First-principles data

r2SCAN run on Ba₂HBr₂F in P4/nmm, no. 129, gap: HSE06, wavelength: 589, thickness: 500 finished: calculated Kane energy parameter of the lowest vertical band-to-band transition = 0.00 eV